Simulation summary

* SrCoNiGe2 (I-4m2): r2SCAN convex hull distance ΔE_hull 0.0 meV/atom, E_coh per atom 4.24 eV/atom, DOS at E_F 0.40 per eV per atom, bare electronic specific heat coefficient γ 4.75 mJ/(mol K²), ρ 6.51 g/cm3
* BaMg2Sn2 (P4/nmm): r2SCAN convex hull distance ΔE_hull 0.0 meV/atom, E_coh per atom 2.97 eV/atom, DOS at E_F 0.17 per eV per atom, bare electronic specific heat coefficient γ 2.00 mJ/(mol K²), ρ 4.78 g/cm3, ΔE_f with SOC -0.581 eV/atom
* In2PdSnSr (No. 107): r2SCAN convex hull distance ΔE_hull 0.0 meV/atom, E_coh per atom 3.43 eV/atom, DOS at E_F 0.35 per eV per atom, bare electronic specific heat coefficient γ 4.15 mJ/(mol K²), ρ 7.01 g/cm3, ΔE_f with SOC -0.635 eV/atom
* YbCu3Mn4O12 (Im-3): r²SCAN+U convex hull distance ΔE_hull 13 meV/atom, DOS at E_F 0.35 per eV per atom, bare electronic specific heat coefficient γ 16.4 mJ/(mol K²), ρ 6.79 g/cm3, ΔE_f with SOC -1.803 eV/atom
* AgBa6Rh2 (No. 162): r2SCAN convex hull distance ΔE_hull 21 meV/atom, E_coh per atom 3.10 eV/atom, DOS at E_F 0.64 per eV per atom, bare electronic specific heat coefficient γ 13.68 mJ/(mol K²), ρ 4.68 g/cm3
* Fe2Mo Laves phase (No. 194): r2SCAN convex hull distance ΔE_hull 141 meV/atom, E_coh per atom 4.85 eV/atom, DOS at E_F 0.70 per eV per atom, bare electronic specific heat coefficient γ 4.92 mJ/(mol K²), ρ 8.81 g/cm3
* B6RhY2 (No. 55): r2SCAN convex hull distance ΔE_hull 29 meV/atom, E_coh per atom 6.33 eV/atom, DOS at E_F 0.36 per eV per atom, bare electronic specific heat coefficient γ 7.65 mJ/(mol K²), ρ 5.93 g/cm3
* Fe2GaMn (No. 139): r2SCAN convex hull distance ΔE_hull 88 meV/atom, E_coh per atom 3.90 eV/atom, DOS at E_F 0.95 per eV per atom, bare electronic specific heat coefficient γ 9.00 mJ/(mol K²), ρ 7.48 g/cm3
* Bi2Ti8Zn (No. 12): r2SCAN convex hull distance ΔE_hull 62 meV/atom, E_coh per atom 4.08 eV/atom, DOS at E_F 0.52 per eV per atom, bare electronic specific heat coefficient γ 13.6 mJ/(mol K²), ρ 7.04 g/cm3, ΔE_f with SOC -0.108 eV/atom
* Fe2IrMn (No. 123): r2SCAN convex hull distance ΔE_hull 51 meV/atom, E_coh per atom 5.11 eV/atom, DOS at E_F 0.47 per eV per atom, bare electronic specific heat coefficient γ 4.44 mJ/(mol K²), ρ 11.6 g/cm3, ΔE_f with SOC -0.191 eV/atom
* FeP2RhSr (No. 119): r2SCAN convex hull distance ΔE_hull 45 meV/atom, E_coh per atom 4.64 eV/atom, DOS at E_F 0.82 per eV per atom, bare electronic specific heat coefficient γ 9.70 mJ/(mol K²), ρ 5.65 g/cm3
* CrP2RhSr (No. 119): r2SCAN convex hull distance ΔE_hull 0.0 meV/atom, E_coh per atom 4.47 eV/atom, DOS at E_F 0.34 per eV per atom, bare electronic specific heat coefficient γ 4.05 mJ/(mol K²), ρ 5.46 g/cm3